DFT results

- monoclinic ordered Cs0.5K0.5FeS2 (C2): DFT (r2SCAN) crystal density 3.07 g/cm3, E_hull (compound itself excluded from the hull) 12 meV/atom, cohesive energy 3.89 eV per atom
- tetragonal ZnZr2H2 (I4/mmm): DFT (r2SCAN) crystal density 6.44 g/cm3, E_hull (compound itself excluded from the hull) 32 meV/atom, DOS at E_F 0.45 per eV per atom